r2SCAN run on MgAl2(PO4)2(OH)2·8H2O in P-1 finished: me* (DOS) = 0.51 m_e, effective DOS Nc (T = 300 K) = 9.1e+18 cm⁻³, energy of the next conduction band above the lowest one = 1.65 eV, hole effective mass mp* = 7.5 m_e, effective hole mass for density of states calculations = 7.6 m_e, 300 K effective density of valence-band states NV = 5.2e+20 cm⁻³
r2SCAN run on La2NiIr3Sn4 in P-4m2 finished: Ni quadrupolar coupling constant CQ (absolute value) = 20.4 MHz, highest NQR transition frequency for Ni = 10.2 MHz
r2SCAN run on TiTaGe2As2 in P4mm finished: ωp = 3.47 eV, vF,rms = 5.85 ×10⁵ m/s, product of electrical resistivity ρ and carrier mean free path λ = 25.1 ×10⁻¹⁶ Ω m², plasma frequency along the direction where it is lowest = 1.79 eV, Drude plasma energy (maximum over directions) = 4.06 eV, ρ × λ (best axis) = 18.9 ×10⁻¹⁶ Ω m²
PBEsol run on EuAu2Al2 in P4/nmm finished: intrinsic resistivity at 300 K = 29.0 uOhm cm
r2SCAN run on Na4PbGe2S6 in C2, at a temperature of 300 K finished: κph ∥ a = 0.90 W/(m K), lattice thermal conductivity κl in the b direction = 0.81 W/(m K), c-axis lattice thermal conductivity = 1.1 W/(m K)
r2SCAN run on Hf6Fe16Si7 in Fm-3m finished: density of states at the Fermi level = 0.69 per eV per atom
HSE06 run on defect chalcopyrite ZnAl2Te4, tellurium-on-aluminum antisite defect (TeAl), Wyckoff site 2b, x = 0, y = 0, z = 0.5 (remark: further charges may be stable) finished: transition level ε(0/+1) measured from the VBM = 0.82 eV, transition level ε(0/+1) measured down from the CBM = 1.62 eV, transition level ε(−1/0) measured from the VBM = 1.22 eV, transition level ε(−1/0) measured down from the CBM = 1.22 eV, transition level ε(−3/−1) measured from the VBM = 2.08 eV, transition level ε(−3/−1) measured down from the CBM = 0.36 eV
r2SCAN with HSE06 band edges run on Mg3MoN4 in Pmn21, Mo on N's site, site 2a at 0 0.83 0.14 (remark: further charges may be stable) finished: transition level ε(+1/+2) measured from the VBM = 2.57 eV, transition level ε(+1/+2) measured down from the CBM = 1.69 eV, transition level ε(0/+1) measured from the VBM = 2.92 eV, transition level ε(0/+1) measured down from the CBM = 1.33 eV, transition level ε(−1/0) measured from the VBM = 3.53 eV, transition level ε(−1/0) measured down from the CBM = 0.72 eV
r2SCAN with HSE06 band edges run on Y3O4Br in Cmcm, zirconium-on-yttrium substitution (ZrY), Wyckoff site 4c, atomic coordinates 0, 0.38, 0.25 (remark: further charges may be stable) finished: N_unpaired (q = +1) = 0.00, N_unpaired (q = 0) = 1
r2SCAN+rVV10 with HSE06 band edges run on ordered GeTe0.5Se0.5 in Pm, gallium-on-germanium substitution (GaGe), Wyck. 1a, frac. coords. 0 0 0, most defect-favoring growth limit finished: formation energy with the Fermi level at midgap = 0.43 eV
r2SCAN run on VFeRhIr in I-4m2 finished: fractional change in magnetic moment per fractional change in volume = 1.17, bulk modulus of elasticity = 240 GPa
PBEsol run on InGa2As2Sb in I-4m2, (100) surface plane, d_slab = 4.2 Å finished: specific surface energy = 0.48 J m⁻²
r2SCAN with HSE06 band edges run on MgZrN2 in I4_1/amd, vacant nitrogen site (VN) (remark: further charges may be stable) finished: transition level ε(+2/+3) measured from the VBM = 0.78 eV, transition level ε(+2/+3) measured down from the CBM = 0.82 eV, transition level ε(+1/+2) measured from the VBM = 1.52 eV, transition level ε(+1/+2) measured down from the CBM = 0.07 eV, transition level ε(0/+1) measured from the VBM = 1.59 eV, transition level ε(0/+1) measured down from the CBM = 0.00 eV
r2SCAN run on KZnB3O6 in P-1 finished: elastic stiffness C11 = 82.4 GPa, elastic stiffness C12 = 43.9 GPa, elastic stiffness C13 = 44.0 GPa, elastic stiffness C22 = 88.5 GPa, elastic stiffness C23 = 46.4 GPa, elastic stiffness C33 = 113 GPa
r2SCAN+U run on ZnCoF6 in R-3, (0001) surface plane, top layer half a layer of Zn, then 3 F finished: specific surface energy = 0.48 J m⁻²
r2SCAN+rVV10 run on CH8BeF4LiNO in P21/c finished: shortest O–H bond length = 0.97 angstrom, shortest N–H bond length = 1.03 angstrom, shortest C–H bond length = 1.09 angstrom, shortest Be–F bond length = 1.52 angstrom, shortest Li–F bond length = 1.82 angstrom
PBEsol run on NiGaO3 in P6_3/mmc, (11-20) in-plane biaxial strain of +0.5% finished: min. optical phonon freq. at Γ (imag. as negative) = 87.76 cm-1
r2SCAN run on YNiGa in Pnma finished: unscreened plasma energy of the conduction electrons = 3.49 eV, minimum unscreened plasma energy over polarizations = 2.86 eV, ħω of the lowest plasmon = 14.06 eV, negative of the ratio of the real to the imaginary part of the permittivity at 633 nm = 0.18, opaque-surface solar absorptance α_sol = 41 %, visible light transmittance of a 10 nm film = 30 %
r2SCAN+U run on CoCrO4 in Cmcm finished: per cent change in a-axis length for a unit-cell volume change of 1 per cent = 0.07, relative change in lattice constant b (%) for a volume expansion of 1% = 0.42, Δc/c0 in percent at a ΔV/V0 of 1% = 0.51
r2SCAN+U run on Mn5Nb(PO4)6 in P1 finished: net magnetic moment μ = 0.17 μB/atom
r2SCAN run on KYNb6F18 in R3 finished: shortest Nb–F bond length = 2.08 angstrom, shortest Y–F bond length = 2.17 angstrom, shortest K–F bond length = 2.91 angstrom
HSEsol run on CaCuPtSi2 in I-4m2 finished: density of electronic states g(E) within roughly 0.2 eV on either side of the Fermi level = 0.347 states/eV per atom
r2SCAN run on V6WCr2 in P-1 finished: fractional change in magnetic moment per fractional change in volume = 8.28, bulk modulus of elasticity = 147 GPa
r2SCAN run on CaZn6Al in P4/mmm finished: width of the hyperbolic frequency range = 0.00 eV, interband ε2 averaged over 800–2500 nm = 43
r2SCAN run on Th2Mn2Si2C in C2/m finished: average QTAIM charge of Th = 1.74 e, average QTAIM charge of Mn = 0.41 e, average QTAIM charge of Si = -1.25 e, average QTAIM charge of C = -1.79 e
r2SCAN run on Zn0.622Sn0.378S in F-43m, configurationally random alloy (remark: The cell didn't keep the structure that is given, since its atoms moved up to 2.1 Å from their sites, the atoms of one kind of site moved 0.29 Å together and it was strained by 4%, so its values are those of a distorted form) finished: ΔE_mix = -7.4 meV atom⁻¹, mixing enthalpy interaction parameter = -0.063 eV per shared site, mass density = 4.28 g/cm3, excess volume over the linear Vegard interpolation between end members = -6.3 %
r2SCAN+U run on KRa2Ni2F9 in R3m finished: E_hull = 12 meV atom⁻¹, mass density = 6.22 g/cm3, SOC-corrected formation energy = -3.208 eV per atom
r2SCAN+rVV10 shifted to the HSE06 gap run on K5AgCl6 in C2/m finished: direct absorption onset at α = 1 μm⁻¹ = 6.15 eV, theoretical absorption onset relative to the band gap = 1.20 eV, direct absorption onset at α = 10 μm⁻¹ = 6.73 eV, coefficient of direct absorption for 589 nm light = 0.00 per μm, ideal solar cell efficiency for a 0.5 μm thick absorber with direct absorption only = 0.0 %
r2SCAN run on ZrIn3 in I4/mmm finished: number of electrons in occupied 4d states per Zr atom = 3.3, normalized first moment of the occupied Zr 4d projected density of states about EF = -2.04 eV, number of electrons in occupied 5s states per In atom = 1.1, normalized first moment of the occupied In 5s projected density of states about EF = -5.94 eV, number of electrons in occupied 5p states per In atom = 2.0, normalized first moment of the occupied In 5p projected density of states about EF = -3.67 eV
r2SCAN+U shifted to the HSE06 gap run on SrCaMnTiO6 in Pma2 finished: theoretical absorption onset relative to the band gap = 0.36 eV, direct absorption onset at α = 10 μm⁻¹ = 2.86 eV, coefficient of direct absorption for 589 nm light = 0.030 per μm, ideal solar cell efficiency for a 0.5 μm thick absorber with direct absorption only = 12.2 %
PBEsol+U run on SrRhRuO6 in P312 finished: elastic stiffness C11 = 212 GPa, elastic stiffness C12 = 125 GPa, elastic stiffness C13 = 58.6 GPa, elastic stiffness C33 = 93.6 GPa, elastic stiffness C44 = 35.9 GPa, elastic stiffness C15 = 13.1 GPa
a learned potential, Reuss's bound at 300 K, on a structure that the potential relaxed and DFT didn't run on CuAlTeS in Cc finished: bulk modulus in the Reuss approximation at 300 K computed with a machine-learned force field = 67.3 GPa